HSE06+BSE run on 2H delafossite YCuO2 finished: E_B of the lowest-lying direct exciton = 1.008 eV, spectral position of the lowest-energy bright exciton = 3.498 eV, strong-absorption onset (α = 10 μm⁻¹) = 3.284 eV, reflectance at 589 nm = 15.93 %, index of refraction n for 589 nm light = 2.328
DFT-r2SCAN run on orthorhombic Mo2C (dimolybdenum carbide) in Pbcn, dilute Ni dopant (remark: it replaces Mo; with a chemical potential of -0.08 eV for the replaced atom) finished: heat of solution with respect to the pure elemental solute = 1.02 eV
r2SCAN+rVV10 run on triclinic C9H15NO7S in P1 finished: single-crystal elastic constant C24 = 3.7 GPa, single-crystal elastic constant C25 = -1.1 GPa, single-crystal elastic constant C26 = 1.2 GPa, single-crystal elastic constant C34 = 4.3 GPa, single-crystal elastic constant C35 = -1.6 GPa, single-crystal elastic constant C36 = -0.3 GPa
DFT-HSE06 run on orthorhombic RbCa2Cl5 in Immm, under +2.4% shear between [010] and [100] finished: calculated direct gap E_g,dir = 6.146 eV, strain energy = 0.346 meV atom⁻¹, shearing stress = 0.166 GPa
DFT-r2SCAN run on tetragonal YPd5Sn in P4/mmm finished: Im ε_inter at ħω = 3 eV = 13, Im ε_inter at ħω = 5 eV = 7.3
r2SCAN shifted to the HSE06 gap with spin–orbit coupling run on orthorhombic KNaPo in Pnma finished: calculated absorption edge offset above E_g = 0.10 eV, threshold energy for direct absorption of 10 per micrometer = 2.83 eV, direct absorption coefficient at 589 nm = 4.3 per μm, ideal PCE at 0.5 μm absorber thickness (direct transitions only) = 30.2 %
r2SCAN+rVV10 run on orthorhombic BiInTe(101) slab in Pnma, terminated by Te over InTe, from the bulk band edges finished: conduction band minimum below the vacuum level = 4.44 eV
DFT-r2SCAN run on Cu2AuGaSe4 in I-42m finished: unscreened free-carrier plasma energy ħω_p = 3.26 eV, lowest-energy plasmon = 1.91 eV, width of the transparent region above the plasmon frequency = 0.49 eV, solar absorptance α_s (opaque) = 55 %, luminous transmittance of a 10 nm thick film = 89 %, width of the hyperbolic frequency range = 0.00 eV
DFT-r2SCAN run on tetragonal LaRh2Ge2 in I4/mmm finished: optical reflectivity R at 450 nm = 48 %, optical reflectivity R at 550 nm = 41 %, optical reflectivity R at 633 nm = 49 %, optical reflectivity R at 650 nm = 49 %
DFT-r2SCAN run on tetragonal LaCrMnC2 in I-4m2 finished: fractional change in magnetic moment per fractional change in volume = 1.90, bulk modulus −V(∂P/∂V) = 131 GPa
DFT-r2SCAN run on cubic VNiRhGa in F-43m finished: cell volume per atom = 12.9 Å³/atom
DFT-r2SCAN run on monoclinic Y4Mg3Cu2 in C2/m finished: cell volume per atom = 24.4 Å³/atom